Ir$_4$HfLa$_2$Si$_3$ [P-4m2] / r2SCAN / calculated band gap: 0.00 eV